Ba3NiSn2O9 (P-3m1, trigonal) (at 300 K) was studied in r2SCAN+U, where its κ_L along a equals 3.8 W/mK, its b-axis lattice thermal conductivity equals 3.8 W/mK and its LTC along the c-axis equals 3.2 W/mK.